compound	symmetry	expt.	functional	distance to the convex hull [meV per atom]	E_coh per atom [eV/atom]	crystallographic density Dx [g cm⁻³]
K2LiBP2O8	P21/c	K2LiBP2O8 (monoclinic): density = 2.632 g/cm³ (from X-ray cell)	DFT (r2SCAN)	0.0	5.32	2.63